DFT results

CuPd6Nb (#123), Cu_Pd⁰ (next to 4 Cu and 8 Pd), 32-atom cell | r²SCAN+rVV10 | electronic density of states near the Fermi level (within about 0.4 eV): 0.646 states/eV per atom